First-principles data

When ordered Hf₀.₅Zr₀.₅O₂ (No. 65) (temperature: 300) is calculated with r²SCAN, the lattice thermal conductivity in its best direction at 300 K by the Boltzmann equation in r2SCAN is 27.82 W/(m K), the mean lattice thermal conductivity with one isotope of each element at 300 K by the Boltzmann equation in r2SCAN is 20.31 W/(m K), the share of the heat-carrying phonons' scattering that is by four-phonon collisions at 300 K by the Boltzmann equation in r2SCAN is 5.8 %, the free path beyond which half of the heat is carried at 300 K by the Boltzmann equation in r2SCAN is 35.4 nm, the lattice thermal conductivity along a at 300 K by the Boltzmann equation in r2SCAN is 17.16 W/(m K) and the lattice thermal conductivity along b at 300 K by the Boltzmann equation in r2SCAN is 15.40 W/(m K).
When a (010) slab of Sc-Pd-Au compound ScPdAu₄ (No. 12) (t_film = 17.3 Å) is calculated with r2SCAN+D3(BJ)-ATM, the density of states within about 0.2 eV of the Fermi level is 0.404 states/eV per atom.
We ran r²SCAN on a (201̄) slab of lutetium chromium carbide (Lu₂Cr₂C₃) (No. 12) (terminated by C over Cr and, on the other side, terminated by Lu over C) and found that its mean surface energy is 2.14 J/m² and its mean tensile surface stress averaged over directions is -0.8 N/m.
We ran r²SCAN on the Mg-Fe-Rh compound MgFe₃Rh₄ (No. 166) and found that its permittivity at 633 nm (ε1) is 3.3 and its permittivity at 633 nm (ε2) is 31.
We ran r²SCAN on the Ca-Cu-Zn-Al compound CaCuZnAl (No. 160) and found that its width of hyperbolic range is 0.00 eV and its mean interband ε2 from 800 to 2500 nm is 22.
We ran r2SCAN+rVV10 on Tl4CePu3S8 (R-3m) and found that its electron mass (in the ab plane) is 4.9 m_e and its electron mass (along c) is 14 m_e.
We ran HSE06 with spin–orbit coupling on p-type conduction in CaSb₄Te₇ (No. 164) and found that its Seebeck coefficient at 300 K (doping 1e+18 per cm³) is 241 μV/K, its Seebeck coefficient at 300 K (doping 1e+19 per cm³) is 121 μV/K and its Seebeck coefficient at 300 K (doping 1e+20 per cm³) is 73 μV/K.
We ran r²SCAN on strontium magnesium tin germanide (Sr₂Mg₄SnGe₃) (No. 115) and found that its plasma frequency is 4.22 eV, its rms Fermi velocity is 9.28 ×10⁵ m/s, its resistivity times mean free path is 32.3 ×10⁻¹⁶ Ω m², its lowest plasma frequency is 0.69 eV, its highest plasma frequency is 5.14 eV and its resistivity times mean free path along best axis is 22.2 ×10⁻¹⁶ Ω m².